Calculations on CaHfRuO6 [P-31c] with DFT-r2SCAN yield a Hf quadrupolar coupling constant C$_{Q}$ (absolute value) of 1014 MHz, a highest nuclear quadrupole resonance frequency of hafnium of 217 MHz, a main component V$_{zz}$ of the EFG tensor at Ru of 3.28 ×10²¹ V/m², an EFG asymmetry parameter η at the Ru site of 0.00, a Ru quadrupolar coupling constant C$_{Q}$ (absolute value) of 36.5 MHz and a highest nuclear quadrupole resonance frequency of ruthenium of 11.0 MHz.
With r²SCAN+rVV10, we obtain for Cs2Li2TiS4 [P42/mcm] a Li quadrupolar coupling constant C$_{Q}$ (absolute value) of 0.066 MHz, a highest nuclear quadrupole resonance frequency of lithium of 0.035 MHz, a main component V$_{zz}$ of the EFG tensor at Ti of 0.56 ×10²¹ V/m², an EFG asymmetry parameter η at the Ti site of 0.00, a Ti quadrupolar coupling constant C$_{Q}$ (absolute value) of 3.37 MHz and a highest nuclear quadrupole resonance frequency of titanium of 0.722 MHz.
With r²SCAN+rVV10, we obtain for C$_{14}$H$_{21}$NO [#4] a N quadrupolar coupling constant C$_{Q}$ (absolute value) of 5.59 MHz and a highest nuclear quadrupole resonance frequency of nitrogen of 4.20 MHz.
Calculations on N3 Nb1 Sr2 [#15] with DFT-r2SCAN yield a Nb quadrupolar coupling constant C$_{Q}$ (absolute value) of 72.4 MHz and a highest nuclear quadrupole resonance frequency of niobium of 12.1 MHz.
Calculations on MnZn2 [I4/mmm] with DFT-r2SCAN yield a Zn quadrupolar coupling constant C$_{Q}$ (absolute value) of 3.41 MHz and a highest nuclear quadrupole resonance frequency of zinc of 1.02 MHz.
Calculations on Cl7 Cs2 Mn2 [#65] with r²SCAN+U+rVV10 yield a Mn quadrupolar coupling constant C$_{Q}$ (absolute value) of 44.7 MHz and a highest nuclear quadrupole resonance frequency of manganese of 13.3 MHz.
Calculations on Ca1 O3 Tc1 [#62] with DFT-r2SCAN yield a Tc quadrupolar coupling constant C$_{Q}$ (absolute value) of 2.66 MHz and a highest nuclear quadrupole resonance frequency of technetium of 0.427 MHz.
With DFT-r2SCAN, we obtain for Mg1 Ni8 Sn4 Sr1 [#97] a Mg quadrupolar coupling constant C$_{Q}$ (absolute value) of 11.6 MHz, a highest nuclear quadrupole resonance frequency of magnesium of 3.49 MHz, a main component V$_{zz}$ of the EFG tensor at Ni of -2.62 ×10²¹ V/m², an EFG asymmetry parameter η at the Ni site of 0.74, a Ni quadrupolar coupling constant C$_{Q}$ (absolute value) of 10.2 MHz and a highest nuclear quadrupole resonance frequency of nickel of 5.57 MHz.
With r²SCAN+rVV10, we obtain for Bi1 In1 S1 [#62] an In quadrupolar coupling constant C$_{Q}$ (absolute value) of 254 MHz, a highest nuclear quadrupole resonance frequency of indium of 42.2 MHz, a main component V$_{zz}$ of the EFG tensor at S of -6.35 ×10²¹ V/m², an EFG asymmetry parameter η at the S site of 0.08, a S quadrupolar coupling constant C$_{Q}$ (absolute value) of 10.7 MHz and a highest nuclear quadrupole resonance frequency of sulfur of 5.34 MHz.
With r²SCAN+U+rVV10, we obtain for Cl4 In1 K1 Mn1 [#11] a Mn quadrupolar coupling constant C$_{Q}$ (absolute value) of 12.9 MHz, a highest nuclear quadrupole resonance frequency of manganese of 3.52 MHz, a main component V$_{zz}$ of the EFG tensor at In of -1.84 ×10²¹ V/m², an EFG asymmetry parameter η at the In site of 0.75, an In quadrupolar coupling constant C$_{Q}$ (absolute value) of 34.4 MHz and a highest nuclear quadrupole resonance frequency of indium of 5.47 MHz.
With r²SCAN+U, we obtain for BiNiSc2O6 [R3] a Ni quadrupolar coupling constant C$_{Q}$ (absolute value) of 1.47 MHz and a highest nuclear quadrupole resonance frequency of nickel of 0.737 MHz.
With r²SCAN+rVV10, we obtain for Mn2 Rb2 S6 U1 [#12] a Mn quadrupolar coupling constant C$_{Q}$ (absolute value) of 6.61 MHz and a highest nuclear quadrupole resonance frequency of manganese of 1.81 MHz.